Simulation summary

crystal & symmetry & system & functional & remark & result \\
\hline
CaZrGeO5 & P-1 & N substitutional on O (N_O), lattice site 2i, frac. coords [0.31, 0.89, 0.63] & r²SCAN with HSE06 band edges & further charges may be stable & unpaired electrons (charge +3) 2; unpaired electrons (charge +2) 1; unpaired electrons (charge +1) 0.00; unpaired electrons (charge 0) 1; unpaired electrons (charge -1) 0.00 \\
Sr2P & Pnnm & - & r2SCAN meta-GGA & - & formation energy -1.0 eV/atom \\
CaAg3Zn2 & Cmcm & - & r2SCAN meta-GGA & - & resistivity times mean free path along worst axis 24.5 ×10⁻¹⁶ Ω m² \\
SrTiPt & P4/nmm & - & DFT (PBEsol) & - & density of states within about 0.2 eV of the Fermi level 1.002 states/eV per atom; shear modulus (Hill average) 26.04 GPa; Young's modulus (Hill average) 67.69 GPa; elastic constant C11 124.1 GPa; elastic constant C12 46.44 GPa; elastic constant C13 39.98 GPa \\
V3SiC & Pnma & - & PET-OMAD-S (machine-learned potential) & - & formation energy -0.7 eV/atom \\
Pd6Si & Cmcm & - & r2SCAN meta-GGA & - & density 10.71 g/cm³; energy above competing phases 44 meV/atom; cohesive energy 4.49 eV/atom; states at Fermi level 0.45 per eV per atom \\
Ti8Mo2NiPt & I4/mmm & +1.5% biaxial strain in the (100) plane, other dimensions held & DFT (PBEsol) & - & density of states within about 0.4 eV of the Fermi level 1.331 states/eV per atom; energy relative to the unstrained cell 7.261 meV/atom; mean in-plane stress, positive in tension 4.840 GPa \\
hexagonal lanthanum (0001) on top of orthorhombic copper selenophosphate (010) & - & - & r²SCAN+rVV10 with HSE06 band edges & this method failed a lab check: a barrier's change between two metals on one substrate & electron barrier 0.38 eV; hole barrier 0.70 eV \\
In2AlAs2Sb & I-4m2 & at p = 3 GPa & DFT (PBEsol) & - & lowest optical phonon at the zone centre (negative if imaginary) 32.35 cm⁻¹; mean lattice thermal conductivity at 300 K 6.632 W/(m K); lattice thermal conductivity across the c axis at 300 K 7.891 W/(m K); mean lattice thermal conductivity at 300 K with a single isotope of each element 6.644 W/(m K) \\
Sr2Bi2O2S3 & C2/m & N on O's site & r²SCAN with HSE06 band edges & - & transition level above valence band (+3/0) 0.21 eV; transition level below conduction band (+3/0) 1.86 eV; transition level above valence band (0/-1) 0.56 eV; transition level below conduction band (0/-1) 1.51 eV \\
Ca2MnCuZn2Si2 & Pmmn & - & r2SCAN meta-GGA & - & largest atomic moment 3.57 μB; magnetisation 0.00 T; size of the spin polarisation at Fermi level 0.00 %; lead of parallel spins over the best other order -209 meV per magnetic atom \\
orthorhombic Cu2HgSiSe4 (010) covered by rhombohedral PtCoO2 (01-12) & - & - & r²SCAN+rVV10 & - & shortest distance across 2.05 Å; interface dipole 0.396 eV \\
ordered Ba0.8Sr0.2Te & I4/mmm & - & r²SCAN shifted to the HSE06 gap+SOC & - & calculated onset above band gap 0.39 eV; onset of direct absorption at 10 per μm 2.98 eV; direct absorption at 589 nm 0.013 per μm; efficiency of an ideal solar cell 0.5 μm thick by direct absorption 12.1 % \\
Ruddlesden-Popper Ba2ZrO4 & I4/mmm & - & r2SCAN meta-GGA & - & Frohlich coupling (hole) 4.6; Frohlich coupling (electron) 2.8 \\
MnGaCr2Te6 & R3 & - & HSE06 hybrid DFT & - & calculated band gap 0.0 eV \\
Y3Ni4Al2 & C2/m & - & r2SCAN meta-GGA & - & elastic constant (C44) 60.2 GPa; elastic constant (C55) 34.7 GPa; elastic constant (C66) 29.8 GPa; elastic constant (C15) -4.8 GPa; elastic constant (C25) -1.6 GPa; elastic constant (C35) 12.0 GPa \\